Simulation summary

vdW-DF3-opt2 predicts that CdCl6KRbSn [#146] has an E_form of -1.60 eV per atom.